Formula & Symmetry & Method & F$_{vib}$(50 K) [meV per atom] & F$_{vib}$(100 K) [meV per atom] & F$_{vib}$(200 K) [meV per atom] & F$_{vib}$(298 K) [meV per atom] & F$_{vib}$(600 K) [meV per atom] & F$_{vib}$(1000 K) [meV per atom] \\
\hline
ordered Cd$_{0.5}$Zn$_{0.5}$Se$_{0.5}$S$_{0.5}$ & R3m, #160 & DFT (r2SCAN) & 28 & 23 & 1 & -32 & -177 & -429 \\
CaMoN3 & C2/m & DFT (r2SCAN) & 73 & 72 & 64 & 48 & -33 & -196 \\